First-principles data

Compound  Symmetry  Case  Functional  Result
InAs(110) [F-43m]/SrCN2(11-20) [R-3m]  -  -  r2SCAN+rVV10 with HSE06 band edges  valence offset (film less substrate) 1.48 eV; conduction offset (film less substrate) -2.63 eV
tetragonal AlInP2  P-4m2, tetragonal  temp. 600 K  r2SCAN  frequency below which heat is carried (50%) 56 cm-1; frequency below which heat is carried (90%) 156 cm-1
Ge(Se0.75S0.25)2  I-42d, tetragonal  statistically disordered mixed crystal  r2SCAN+rVV10  mixing energy 4.1 meV/atom; interaction parameter 0.033 eV per shared site; density 4.39 g/cm³; volume above Vegard's law 0.4 %
hexagonal Al3Ni2Y  P6/mmm, hexagonal  -  r2SCAN  unscreened plasma energy of free electrons 4.07 eV; least unscreened plasma energy over polarisations 3.66 eV; lowest plasmon 15.55 eV; plasmonic quality −ε1/ε2 at 633 nm 0.00; sunlight absorbed by an opaque piece 39 %; daylight through a 10 nm film 31 %